Simulation summary

[HSE06 hybrid DFT] monoclinic lithium manganese bromide LiMnBr3 (space group #11): calculated least direct gap = 4.88 eV
[HSE06 hybrid DFT] orthorhombic barium bismuth oxide Ba5Bi3O11 (space group #38): calculated least direct gap = 0.53 eV
[HSE06 hybrid DFT] Pb2Bi2Cu2O4TeSe (space group Pmma): calculated least direct gap = 0.88 eV
[HSE06 hybrid DFT] monoclinic cesium sodium neptunium sulfide Cs3Na2NpS6 (space group #12): calculated least direct gap = 1.75 eV, calculated band gap with spin-orbit coupling = 1.41 eV, calculated least direct gap with spin-orbit coupling = 1.41 eV